Simulation summary

r2SCAN meta-GGA run on GaP in #136, (110) surface finished: surface energy per unit area = 0.77 J m⁻²; vs expt.: GaP (F-43m): surface energy 1.5 J/m² (single crystal, (110) face, indentation bend fracture)
r2SCAN+SOC run on TiRhPtZn in #119, (100) surface, t_film = 6.0 Å finished: surface energy per unit area = 2.33 J m⁻²
r2SCAN meta-GGA run on Mg2Pt3Al in #65, (010) surface, t_film = 12.3 Å finished: surface energy per unit area = 1.72 J m⁻²
r2SCAN meta-GGA run on Ti2TcPd5 in #47, (001) surface finished: surface energy per unit area = 1.91 J m⁻²
r2SCAN+rVV10 run on Cs6Pb5GaBr18 in #2, (100) surface finished: surface energy per unit area = 0.23 J m⁻²
HSE06 hybrid DFT run on YbCeSe3 in #63, (100) surface, t_film = 8.0 Å (remark: doubtful: it includes the strain energy of another functional's geometry) finished: surface energy per unit area = 0.72 J m⁻²
r2SCAN meta-GGA run on Cu2Cr3TaS8 in #166, (10-11) surface, terminated by half a layer of Cr, with Cu beneath finished: surface energy per unit area = 0.82 J m⁻²
r2SCAN+rVV10 run on marshite (CuI), (211) surface finished: surface energy per unit area = 0.30 J m⁻²
SevenNet-0 (machine-learned potential) run on TaNbMoMn in #216, (110) surface, t_film = 11.0 Å finished: surface energy per unit area = 2.49 J m⁻²
vdW-DF-cx run on CaMgSb2 in Pmmn, (100) surface, 8.7 Å film (remark: doubtful: it includes the strain energy of another functional's geometry) finished: surface energy per unit area = 0.84 J m⁻²
r2SCAN meta-GGA run on CeIr3B2 in #191, (11-21) surface finished: surface energy per unit area = 1.90 J m⁻²
r2SCAN+rVV10 run on Bi2ScS4Br in C2/m, (10-1) surface finished: surface energy per unit area = 0.26 J m⁻²
rev-vdW-DF2 run on Ru2CoNi2Al5 in P4mm, (110) surface, 8.3 Å film (remark: doubtful: it includes the strain energy of another functional's geometry) finished: surface energy per unit area = 2.18 J m⁻²
r2SCAN meta-GGA run on NdNi2Sn2 in #129, (100) surface, NdNi2Sn2-terminated, with NdNi2Sn2 beneath finished: surface energy per unit area = 1.18 J m⁻²
r2SCAN meta-GGA run on Tb4Hf3O12 in #2, (10-1) surface finished: surface energy per unit area = 1.06 J m⁻²
r2SCAN+rVV10 run on CdSnP2 chalcopyrite, (102) surface finished: surface energy per unit area = 0.85 J m⁻²